Simulation summary

With r2SCAN meta-GGA, we obtain for titanium(IV) carbonate (R-3) a conventional cell volume (hexagonal axes) of 316.2 Å³ and a number of formula units Z of 3.
With HSE06 hybrid DFT, we obtain for CaBeMn3O8 (R-3m) a conventional cell volume (hexagonal axes) of 396.6 Å³ and a number of formula units Z of 3.
Calculations on Ba2ZrTiO6 (Fm-3m) with SevenNet-0+D3(BJ) (machine-learned potential) yield a conventional cell volume of 557.4 Å³ and a number of formula units Z of 4.
With PET-OMat-S (machine-learned potential), we obtain for molybdenum phosphide (P-6m2) a conventional cell volume (Z = 1) of 28.99 Å³ and a volume per atom of 14.49 Å³.
With PET-OMat-S (machine-learned potential), we obtain for Ni2WSb (Fm-3m) a conventional cell volume (16 atoms) of 231.9 Å³ and a volume per atom of 14.49 Å³.
With vdW-DF-cx, we obtain for Y2AgSn (Fm-3m) a conventional cell volume (Z = 4) of 389.8 Å³ and a volume per atom of 24.36 Å³.
Calculations on Ca3SeO6 (R-3) with r2SCAN meta-GGA yield a conventional cell volume (hexagonal axes) of 365.1 Å³ and a number of formula units Z of 3.
Calculations on CuPt2Se4 (Fd-3m) with r2SCAN+rVV10 yield a conventional cell volume of 1135 Å³, a number of formula units Z of 8 and a volume per atom of 20.26 Å³.
Calculations on barium zincate (P3_121) with DFT (PBE) yield a conventional cell volume (12 atoms) of 210.7 Å³.
With optB88-vdW, we obtain for Zr2Se (P6_3/mmc) a conventional cell volume (6 atoms) of 131.7 Å³.
Calculations on B6N5Sb (Cm) with DFT (PBE) yield a conventional cell volume of 196.6 Å³ and a number of formula units Z of 2.
Calculations on cesium hexafluorotitanate (P-3m1) with MACE-MPA-0 (machine-learned potential) yield a conventional cell volume (Z = 1) of 181.1 Å³.
Calculations on raspite-type PWO with r2SCAN meta-GGA yield a conventional cell volume (Z = 4) of 363.8 Å³.
Calculations on Mn2RuPd4Pt5 (Cmmm) with r2SCAN meta-GGA yield a conventional cell volume (Z = 2) of 359.3 Å³.
Calculations on Ba2Pt6BP (R-3m) with r2SCAN meta-GGA yield a conventional cell volume (hexagonal axes, 30 atoms) of 570.9 Å³.
Calculations on La6Co2Al (Immm) with r2SCAN meta-GGA yield a conventional cell volume of 1020 Å³, a number of formula units Z of 4 and a volume per atom of 28.32 Å³.
Calculations on Ru4IrPtNi2Al8 (Fmm2) with DFT (PBEsol) yield a conventional cell volume of 831.2 Å³ and a number of formula units Z of 4.
With r2SCAN meta-GGA, we obtain for Ba2RhO4 (I4/mmm) a conventional cell volume of 213.6 Å³ and a number of formula units Z of 2.
Calculations on SrCuP (P6_3/mmc) with DFT (PBEsol) yield a conventional cell volume (6 atoms) of 120.4 Å³.
Calculations on PbSc2Se4 (Pnma) with r2SCAN+rVV10 yield a conventional cell volume of 682.4 Å³ and a number of atoms in the cell of 28.
Calculations on Ba5Bi2OSe (P4/mmm) with r2SCAN meta-GGA yield a conventional cell volume of 343.2 Å³ and a number of atoms in the cell of 9.
Calculations on Al4TiO8 (C2/m) with HSEsol yield a conventional cell volume of 259.1 Å³, a number of atoms in the cell of 26 and a volume per atom of 9.966 Å³.
Calculations on TaNbC2 (Pm) with MACE-MPA-0 (machine-learned potential) yield a conventional cell volume (12 atoms) of 147.4 Å³.
With r2SCAN meta-GGA, we obtain for lithium chromium oxide (C2/m) a conventional cell volume of 69.40 Å³, a number of atoms in the cell of 8 and a volume per atom of 8.675 Å³.